Calculations on intermetallic LaPd2Sn2 in C2/m with r²SCAN yield a colour CIELAB (L*) of 72, a colour CIELAB (a*) of 6, a colour CIELAB (b*) of 9 and a colour CIELAB (C*) of 11.

With r²SCAN, we obtain for intermetallic Zr4PdCu3 in Cm a reflectance (450 nm) of 44 %, a reflectance (550 nm) of 55 %, a reflectance (633 nm) of 61 % and a reflectance (650 nm) of 62 %.

Calculations on intermetallic Mg3NiIr2 in Cmmm with r²SCAN yield a sizes of spin moments (with spin-orbit coupling, Ni) of 0.45 μB.

With r²SCAN, we obtain for In (indium metal) in I4/mmm a mean on site force constant (In) of 29 N/m.

With r2SCAN+rVV10, we obtain for a dilute Cu solute in 1T-vanadium(IV) selenide in P-3m1 (remark: it replaces V) a heat of solution at saturation of 0.99 eV and a change of volume of 3.8 Å³ per solute atom.

With r²SCAN, we obtain for intermetallic FeRhPt in Cmcm a states at the Fermi level per eV per atom of its element (Fe 3d) of 0.53, a states at the Fermi level per eV per atom of its element (Rh 4d) of 0.70 and a states at the Fermi level per eV per atom of its element (Pt 5d) of 0.40.

With r2SCAN with spin–orbit coupling, we obtain for electrons in Ca4P2Se in Fd-3m a Seebeck coefficient at 600 K (doping 1e+18 per cm³) of -500 μV/K, a Seebeck coefficient at 600 K (doping 1e+19 per cm³) of -305 μV/K, a Seebeck coefficient at 600 K (doping 1e+20 per cm³) of -132 μV/K and a Seebeck coefficient at 600 K (doping 1e+21 per cm³) of -35 μV/K.

With r²SCAN, we obtain for intermetallic V2Mo3Cr4 in P-3m1 a field gradient Vzz (V) of 0.03 ×10²¹ V/m².

Calculations on a Sb-on-Ge substitution (Sb_Ge) in Pt3Ge2Si2 in P-1 (site fraction 1/10) with r²SCAN yield a density of states within about 0.4 eV of the Fermi level of 0.281 states/eV per atom.

With r2SCAN+rVV10, we obtain for intermetallic AuBi2 in P-3m1 a volume of 27.9 Å³/atom.

Calculations on ZrTe (zirconium monotelluride) in P4/nmm with r2SCAN+rVV10 yield a layer strain when freed of -0.4 %, a layer spacing in the crystal of 7.05 Å and a shortest contact between layers of 3.87 Å.

With r²SCAN, we obtain for intermetallic ScIrAl in P-62m a nearest neighbours (Ir–Al) of 2.56 Å and a nearest neighbours (Sc–Ir) of 2.79 Å.

With GGA-PBEsol, we obtain for Ca3Sn2GeTe6 in P1 (remark: doubtful) an electron effective mass of 0.17 m_e.

With r²SCAN, we obtain for La5Al2Ge2 in Cmce a resistivity times mean free path along worst axis of 158 ×10⁻¹⁶ Ω m².

Calculations on BaSO4 (barium sulphate) in Pnma with r²SCAN yield a formation energy of -2.45 eV/atom. When it is measured, the formation enthalpy is -1465 kJ/mol, or -2.531 eV/atom (barite, 298 K).

Calculations on CaCe2NdAl3SiO12 in C2/c with r2SCAN+U (remark: 4f moments left out; the magnetic order is undecided) yield a largest atomic moment of 0.95 μB, a magnetisation of 0.11 T and a lead of parallel spins over the best other order of 0.0 meV per magnetic atom.

With GGA-PBEsol, we obtain for Ti2VSi3 in Amm2 (-1.6% biaxial strain in the (100) plane) a lowest optical phonon at the zone centre (negative if imaginary) of 163.1 cm⁻¹.

With PET-OMat-S (machine-learned potential), we obtain for BaYPdNiO5 in P4mm (remark: without LO-TO splitting) a highest zone-center phonon of 559 cm-1.

With HSE06 with spin–orbit coupling, we obtain for AgVTeO6 in P-31c a undoped Seebeck coefficient (600 K) of -307 μV/K and a undoped Seebeck coefficient (900 K) of -255 μV/K.

Calculations on Y6Ni2Ru in Immm with r²SCAN yield an electrons per atom (filled shells, Y 4d) of 2.1, a band centre from the Fermi level (filled shells, Y 4d) of -1.52 eV, an electrons per atom (filled shells, Ni 3d) of 8.9, a band centre from the Fermi level (filled shells, Ni 3d) of -2.01 eV, an electrons per atom (filled shells, Ru 4d) of 7.5 and a band centre from the Fermi level (filled shells, Ru 4d) of -1.66 eV.

Calculations on the (001) surface plane of intermetallic U2RhIn8 in P4/mmm (top layer 2 In, then UIn and, on the other side, top layer UIn, then 2 In) with r²SCAN yield a mean surface energy of 1.01 J/m² and a mean tensile surface stress averaged over directions of 1.1 N/m.

Calculations on the (311) surface plane of Laves phase KBi2 with r2SCAN+rVV10 yield a surface energy of 0.34 J/m2.

Calculations on a Li-on-Zn substitution (Li_Zn) in strontium zinc antimonide SrZn2Sb2 in P-3m1 with HSE yield a transition level above valence band (0/-1) of 0.01 eV and a transition level below conduction band (0/-1) of 0.36 eV.

Calculations on K2AgAl3F12 in R-3m with r²SCAN yield a volume of 13.5 Å³/atom.

With r2SCAN+rVV10, we obtain for CH4N5Cl in Cc an electrons per atom (filled shells, C 2p) of 1.7, a band centre from the valence band top (filled shells, C 2p) of -6.26 eV, an electrons per atom (filled shells, H 1s) of 0.5, a band centre from the valence band top (filled shells, H 1s) of -7.21 eV, an electrons per atom (filled shells, N 2p) of 3.3 and a band centre from the valence band top (filled shells, N 2p) of -5.00 eV.

Calculations on La2SiO5 (lanthanum monosilicate) in C2/c (+3% biaxial strain in (001), no Poisson relaxation) with HSE12s yield a calculated band gap of 5.71 eV. In experiments on La2SiO5 (P21/c), the optical gap is 4.94 eV (undoped, indirect-allowed Tauc plot, diffuse reflectance).

Calculations on intermetallic VCuAu in P4/nmm with r2SCAN with spin–orbit coupling yield a magnetic anisotropy constant of 0.086 MJ/m³ and a magnetic anisotropy energy of 0.023 meV per magnetic atom.

With r2SCAN+rVV10, we obtain for Al2TeS5 in R-3m a volume of 20.8 Å³/atom.

With r2SCAN+rVV10 with HSE06 band edges, we obtain for Au(001) in contact with rock salt-structured SrO(001) an electron barrier of 2.96 eV.

Calculations on Rb3NpO4(OH)2·3H2O in C2/c with r²SCAN yield a mean longitudinal polar phonon of 36 meV.

With r²SCAN, we obtain for Ca5Pt3 in I4/mcm a states at the Fermi level of 0.40 per eV per atom.

With r2SCAN with HSE06 band edges, we obtain for La3Pd on amorphous SiO2 (remark: a learned potential made the glass; doubtful) a hole barrier of 6.048 eV.